SevenNet-0 (machine-learned potential) gives W₂Mo₃ (space group #139) a cell volume V of 160.9 Å³, a number of formula units Z of 2 and a volume per atom of 16.09 Å³.
DFT-r2SCAN predicts that NaTaCl₆ (space group #149) has a volume of the conventional unit cell of 214.6 Å³ and a number of atoms in the cell of 8.
DFT-HSE06 predicts that Tl₂Sr₁₁Zn₂₃O₃₆ (space group #6) has a unit cell volume (72 atoms) of 908.6 Å³.
DFT-HSE06 predicts that SrNiSn₃ (space group #42) has a unit cell volume (20 atoms) of 488.0 Å³.
DFT-r2SCAN gives MnZrTiSe₄ (space group #8) a unit cell volume (14 atoms) of 304.1 Å³.
PET-OMATPES (a learned potential that was trained on r2SCAN), at its own relaxed structure and not DFT's gives B1 LiBr a cell volume V (Z = 4) of 162.4 Å³ and a volume per atom of 20.30 Å³.
DFT-r2SCAN predicts that Mg₄Pt₅Sn₆ (space group #160) has a volume of the conventional unit cell (hexagonal axes, 45 atoms) of 950.8 Å³.
DFT-r2SCAN predicts that In3P2As (space group C2) has a volume of the unit cell of 639.2 Å³, a number of atoms in the cell of 24 and a volume per atom of 26.63 Å³.
DFT-HSE06 predicts that CaBi₄O₉ (space group #36) has a unit-cell volume (Z = 4) of 814.2 Å³.
r2SCANh predicts that LiTaOF4 (space group P4/n) has a volume of the unit cell of 185.1 Å³ and a number of atoms in the cell of 14.
r2SCAN+U gives CaLaNiO₄ (space group #107) a unit cell volume (Z = 2) of 173.3 Å³.
DFT-PBEsol predicts that LiLaTi₂O₆ (space group #38) has a unit cell volume (Z = 2) of 231.2 Å³.
DFT-PBEsol gives Ni2O3 (space group Cmcm) a unit cell volume (20 atoms) of 170.8 Å³.
WC predicts that beta1-Ni₃Si has a cell volume (Z = 1) of 41.95 Å³ and a volume per atom of 10.49 Å³.
HISS+SOC gives LaW₂Si₂C (space group #123) a volume of the unit cell (Z = 1) of 96.54 Å³.
r2SCAN+rVV10 gives TlSe-type KInS2 (space group I4/mcm) a cell volume (Z = 4) of 397.4 Å³.
DFT-PBEsol gives β-Sr₂SiO₄ a cell volume V of 384.7 Å³ and a number of atoms in the cell of 28.
PET-OMat-S (machine-learned potential) gives CoPtPd₂Si₄ (space group #6) a unit-cell volume of 114.2 Å³ and a number of atoms in the cell of 8.
DFT (LDA) predicts that Cu₂ZrCl₆ (space group #148) has a unit-cell volume (hexagonal axes) of 554.2 Å³, a number of atoms in the cell of 27 and a volume per atom of 20.53 Å³.
DFT-PBEsol predicts that U2N2S (space group P-3m1) has a conventional cell volume (5 atoms) of 77.28 Å³.
r2SCAN+rVV10 predicts that ordered SnSe₀.₆Te₀.₄ (space group #12) has a cell volume (20 atoms) of 574.1 Å³.
MACE-MPA-0 (machine-learned potential) predicts that NbCu₂Al (space group #99) has a conventional cell volume (Z = 1) of 56.30 Å³ and a volume per atom of 14.08 Å³.
DFT-PBEsol gives Co₈Al (space group #139) a unit cell volume of 190.8 Å³ and a number of atoms in the cell of 18.
DFT-PBEsol gives ordered BaCa₂PSb₀.₅As₀.₅ (space group #107) a volume of the conventional unit cell of 721.5 Å³ and a number of atoms in the cell of 20.